Measured properties

- Cd85.1Yb14.9 (icosahedral quasicrystal (Tsai-type)): Sommerfeld coefficient (lab-measured) 1.3 ×10⁻⁴ k_B/K per atom
- Zr70Pd30 (amorphous): Sommerfeld coefficient (lab-measured) 5.7 ×10⁻⁴ k_B/K per atom